First-principles data

compound & space group & theory & result \\
\hline
C₂₀H₁₃BrO₅ & P-1 & r2SCAN+rVV10 & electron DOS effective mass 7.4 m_e; conduction-band effective DOS at 300 K 5e+20 per cm³; energy separation to the next conduction band 0.20 eV; hole effective mass 7.6 m_e; effective hole mass for density of states calculations 5.7 m_e; hole effective density of states (Nv) at 300 K 3.4e+20 per cm³ \\
FeAl₂S₄ & I-4 & r²SCAN & electron DOS effective mass 7.8 m_e; conduction-band effective DOS at 300 K 5.5e+20 per cm³; E(next same-spin CB) − E(lowest CB) 0.27 eV; hole effective mass 11 m_e; effective hole mass for density of states calculations 13 m_e; hole effective density of states (Nv) at 300 K 1.2e+21 per cm³ \\
K3ZnH5 & I4/mcm & r²SCAN & electron DOS effective mass 1.9 m_e; conduction-band effective DOS at 300 K 6.7e+19 per cm³; energy separation to the next conduction band 0.00 eV; hole effective mass 2.5 m_e; effective hole mass for density of states calculations 2.3 m_e; hole effective density of states (Nv) at 300 K 8.6e+19 per cm³ \\
ScInF₆ & R-3 & r²SCAN & electron DOS effective mass 0.71 m_e; conduction-band effective DOS at 300 K 1.5e+19 per cm³; energy separation to the next conduction band 0.91 eV; hole effective mass 8.7 m_e; effective hole mass for density of states calculations 16 m_e; hole effective density of states (Nv) at 300 K 1.6e+21 per cm³ \\
Sr₂AgBiO₆ & P2₁/c & r²SCAN & electron DOS effective mass 6.4 m_e; conduction-band effective DOS at 300 K 4.1e+20 per cm³; energy separation to the next conduction band 0.00 eV; hole effective mass 4.9 m_e; effective hole mass for density of states calculations 7.5 m_e; hole effective density of states (Nv) at 300 K 5.2e+20 per cm³ \\
Ra₃In₂O₅Cl₂ & I4/mmm & r²SCAN & electron DOS effective mass 0.30 m_e; conduction-band effective DOS at 300 K 4.1e+18 per cm³; energy separation to the next conduction band 1.06 eV; hole effective mass 0.93 m_e; effective hole mass for density of states calculations 2.4 m_e; hole effective density of states (Nv) at 300 K 9.6e+19 per cm³ \\
CaLa2B10O19 & C2 & r²SCAN & electron DOS effective mass 43 m_e; conduction-band effective DOS at 300 K 7.2e+21 per cm³; energy separation to the next conduction band 0.01 eV; hole effective mass 40 m_e; effective hole mass for density of states calculations 16 m_e; hole effective density of states (Nv) at 300 K 1.6e+21 per cm³ \\
K2Cd(SeO4)2·2H2O & P-1 & r²SCAN & electron DOS effective mass 0.51 m_e; conduction-band effective DOS at 300 K 9.1e+18 per cm³; energy separation to the next conduction band 1.40 eV; hole effective mass 7.2 m_e; effective hole mass for density of states calculations 5.9 m_e; hole effective density of states (Nv) at 300 K 3.6e+20 per cm³ \\